Calculated properties

monoclinic Y2PtSn [P21/m] by r2SCAN meta-GGA => formation energy -1.12 eV per atom
monoclinic Mn5C2 [C2/c], biaxially strained by +3% in the (001) plane, cell otherwise fixed by DFT (PBEsol) => DOS within ~0.4 eV of E_F 1.165 states/eV per atom, elastic strain energy 34.32 meV per atom, direction-averaged in-plane stress σ_ip (positive for tension) 20.04 GPa
tetragonal Rb2LiAlF6 [P4/mmm] by HSE06 hybrid DFT => theoretical bandgap energy 9.32 eV
trigonal LiScMo2O8 [P-3m1] by HSE06 hybrid DFT => theoretical bandgap energy 5.21 eV